Simulation summary

| Formula | Space group | Functional | Bulk modulus [GPa] |
|---|---|---|---|
| Tb3Cu4Ge4 | Immm, no. 71 | DFT (r2SCAN) | 108 |
| Ru5Ir6Co | Immm, no. 71 | PET-OMat-S (machine-learned potential) | 299 |
| Cs5AgI4 | I4/mmm | DFT (PBEsol) | 9 |
| HfSiC2 | P3m1, no. 156 | DFT (PBEsol) | 170 |